First-principles data

formula & symmetry & system & method & remark & extinction coefficient at 589 nm \\
\hline
In4AlP4Sb & Imm2 & at 1 GPa & HSEsol & doubtful & 0.264 \\